{"formula": "GaAlO3", "sg": "#33", "xc": "r2SCAN", "remark": "signs depend on the cell's orientation", "Pockels tensor component r51 [pm/V]": -0.58, "Pockels tensor component r23 [pm/V]": 0.40, "Pockels tensor component r33 [pm/V]": -0.28, "Pockels tensor component r42 [pm/V]": -0.11, "Pockels tensor component r13 [pm/V]": -0.01}
{"formula": "BaCaZnP2", "sg": "Cmc21", "xc": "r2SCAN and r2SCAN+rVV10", "remark": "signs depend on the cell's orientation", "Pockels tensor component r33 [pm/V]": 3.68, "Pockels tensor component r13 [pm/V]": -0.51, "Pockels tensor component r51 [pm/V]": -0.38, "Pockels tensor component r42 [pm/V]": -0.27, "Pockels tensor component r23 [pm/V]": 0.07}
{"formula": "La4Cu4O4SeS3", "sg": "#99", "xc": "r2SCAN", "remark": "signs depend on the cell's orientation", "Pockels tensor component r33 [pm/V]": 0.40, "Pockels tensor component r51 [pm/V]": 0.35, "Pockels tensor component r13 [pm/V]": 0.00}
{"formula": "gamma-CaP2O6", "xc": "r2SCAN", "remark": "signs depend on the cell's orientation", "Pockels tensor component r23 [pm/V]": 0.25, "Pockels tensor component r53 [pm/V]": 0.23, "Pockels tensor component r11 [pm/V]": -0.19, "Pockels tensor component r42 [pm/V]": -0.19, "Pockels tensor component r21 [pm/V]": -0.16, "Pockels tensor component r51 [pm/V]": 0.13}
{"formula": "AgAlP2S6", "sg": "C2", "xc": "r2SCAN and r2SCAN+rVV10", "remark": "signs depend on the cell's orientation", "Pockels tensor component r61 [pm/V]": 1.72, "Pockels tensor component r12 [pm/V]": 1.71, "Pockels tensor component r22 [pm/V]": -1.53, "Pockels tensor component r32 [pm/V]": 0.61, "Pockels tensor component r43 [pm/V]": 0.17, "Pockels tensor component r52 [pm/V]": 0.04}
{"formula": "CeHf3O8", "sg": "P1", "xc": "r2SCAN", "remark": "signs depend on the cell's orientation", "Pockels tensor component r61 [pm/V]": -2.24, "Pockels tensor component r13 [pm/V]": 2.05, "Pockels tensor component r31 [pm/V]": 1.30, "Pockels tensor component r51 [pm/V]": 1.24, "Pockels tensor component r62 [pm/V]": 1.02, "Pockels tensor component r21 [pm/V]": -0.93}
{"formula": "La3ZnAlS7", "sg": "#173", "xc": "r2SCAN", "remark": "signs depend on the cell's orientation", "Pockels tensor component r33 [pm/V]": 0.80, "Pockels tensor component r13 [pm/V]": -0.69, "Pockels tensor component r51 [pm/V]": 0.33, "Pockels tensor component r41 [pm/V]": -0.16}
{"formula": "sulvanite (Cu3VS4)", "xc": "r2SCAN", "remark": "signs depend on the cell's orientation", "Pockels tensor component r41 [pm/V]": 0.15}
{"formula": "perovskite LaWN3", "xc": "r2SCAN", "remark": "signs depend on the cell's orientation", "Pockels tensor component r51 [pm/V]": -16.4, "Pockels tensor component r33 [pm/V]": -16.2, "Pockels tensor component r13 [pm/V]": -7.72, "Pockels tensor component r22 [pm/V]": -7.30}
{"formula": "YAlTe3", "sg": "#40", "xc": "r2SCAN and r2SCAN+rVV10", "remark": "signs depend on the cell's orientation", "Pockels tensor component r33 [pm/V]": 3.40, "Pockels tensor component r51 [pm/V]": -1.23, "Pockels tensor component r23 [pm/V]": -1.13, "Pockels tensor component r13 [pm/V]": -0.59, "Pockels tensor component r42 [pm/V]": -0.46}
{"formula": "K3Ta3O6(BO3)2", "sg": "#189", "xc": "r2SCAN", "remark": "signs depend on the cell's orientation", "Pockels tensor component r11 [pm/V]": -0.87}
{"formula": "La4O4SeS2", "sg": "#38", "xc": "r2SCAN", "remark": "signs depend on the cell's orientation", "Pockels tensor component r13 [pm/V]": 2.48, "Pockels tensor component r33 [pm/V]": 1.76, "Pockels tensor component r51 [pm/V]": 0.98, "Pockels tensor component r23 [pm/V]": -0.17, "Pockels tensor component r42 [pm/V]": -0.04}
{"formula": "CaGa2O4", "sg": "Pna21", "xc": "r2SCAN", "remark": "signs depend on the cell's orientation", "Pockels tensor component r13 [pm/V]": 1.00, "Pockels tensor component r23 [pm/V]": 0.50, "Pockels tensor component r42 [pm/V]": 0.46, "Pockels tensor component r33 [pm/V]": 0.17, "Pockels tensor component r51 [pm/V]": 0.13}
{"formula": "BaAg2SnSe2S2", "sg": "C2", "xc": "r2SCAN and r2SCAN+rVV10", "remark": "signs depend on the cell's orientation", "Pockels tensor component r22 [pm/V]": -0.53, "Pockels tensor component r52 [pm/V]": 0.10}
{"formula": "CsAsF4", "sg": "#4", "xc": "r2SCAN", "remark": "signs depend on the cell's orientation", "Pockels tensor component r22 [pm/V]": -0.84, "Pockels tensor component r43 [pm/V]": 0.71, "Pockels tensor component r12 [pm/V]": 0.58, "Pockels tensor component r32 [pm/V]": -0.50, "Pockels tensor component r41 [pm/V]": -0.32, "Pockels tensor component r63 [pm/V]": -0.31}
{"formula": "defect chalcopyrite HgGa2S4", "xc": "r2SCAN", "remark": "signs depend on the cell's orientation", "Pockels tensor component r41 [pm/V]": -5.11, "Pockels tensor component r63 [pm/V]": -4.84, "Pockels tensor component r51 [pm/V]": 0.86, "Pockels tensor component r13 [pm/V]": 0.74}